crystal; space group; functional; remark; result
NdUO4; I41/amd; r²SCAN; -; conventional cell volume (Z = 4) 322.8 Å³
Cs2NpBr6; Fm-3m; MACE-MPA-0 (machine-learned potential); not the ground state; "conventional cell volume 1491 Å³; number of formula units Z 4"
In3Al2N5; P3; r²SCAN; -; "conventional cell volume 1082 Å³; number of atoms in the cell 80"
Li3TaS4; Pmn21; HSE; -; "conventional cell volume 349.4 Å³; number of atoms in the cell 16"
Fe2VCSn; P4/mmm; PET-OMat-S (machine-learned potential); not the ground state; conventional cell volume (5 atoms) 61.75 Å³
magnesium oxide (MgO); P63mc; GGA-PBEsol; -; "conventional cell volume 239.3 Å³; number of formula units Z 10; volume per atom 11.96 Å³"
La5Co2Ga; I4/mcm; r²SCAN; -; conventional cell volume (32 atoms) 856.3 Å³
Si; Cmcm; GGA-PBEsol; -; "conventional cell volume 59.28 Å³; number of atoms in the cell 4"
Si3C5; Cm; rev-vdW-DF2; -; conventional cell volume (16 atoms) 185.2 Å³
β-Ti3Au; Pm-3n; r²SCAN-L; -; "conventional cell volume 132.5 Å³; number of atoms in the cell 8"
K5AgO2S; P4/mmm; r²SCAN+rVV10; -; "conventional cell volume (Z = 1) 243.3 Å³; volume per atom 27.03 Å³"
TiIn2C; P4/nmm; r²SCAN; -; "conventional cell volume 146.6 Å³; number of atoms in the cell 8; volume per atom 18.32 Å³"
TiWNb2Co8; P3m1; SevenNet-0 (machine-learned potential); -; "conventional cell volume 149.6 Å³; number of atoms in the cell 12"
BeHI; Pna21; r²SCAN; -; "conventional cell volume 242.6 Å³; number of atoms in the cell 12; volume per atom 20.22 Å³"
Mg4GeSe3S2; Cm; WC; -; "conventional cell volume 402.4 Å³; number of atoms in the cell 20; volume per atom 20.12 Å³"
ZrTaTi2; Fm-3m; MACE-MPA-0 (machine-learned potential); -; "conventional cell volume 298.3 Å³; number of formula units Z 4"